{"compound": "Rh-Co-Pt compound RhCoPt2", "space_group": "R-3m, rhombohedral", "method": "DFT (r2SCAN)", "remark": "another spin order may be lower", "magnetic moment per formula unit [μB]": 3.63}
{"compound": "Sr(OH)2·2H2O", "space_group": "Fmm2", "method": "r²SCAN+rVV10", "total magnetic moment [μB/formula unit]": 0.00}
{"compound": "Pb7Ni8ZrI8O48", "space_group": "C2, monoclinic", "method": "hybrid DFT (HSE06)", "remark": "the magnetic order is undecided", "net magnetic moment per formula unit [μB]": 0.00}
{"compound": "uranium vanadium oxide UV2O6", "space_group": "P-31m, trigonal", "method": "hybrid DFT (HSE06)", "total magnetic moment per formula unit [μB]": 4.00}
{"compound": "Na2SrGeS4", "space_group": "Fmm2, orthorhombic", "method": "DFT (r2SCAN)", "total magnetic moment [μB/formula unit]": 0.00}
{"compound": "indium telluride In4Te5", "space_group": "P-3m1, trigonal", "method": "r²SCAN+rVV10", "total spin moment [μB/formula unit]": 0.00}
{"compound": "europium copper germanide EuCu2Ge2", "space_group": "Fmmm, orthorhombic", "method": "rMS-RPBEl", "remark": "another spin order may be lower", "net magnetic moment [μB/formula unit]": 6.75}
{"compound": "Cs2Sb4O11", "space_group": "C2/m", "method": "hybrid DFT (HSE06)", "net moment [μB/formula unit]": 0.00}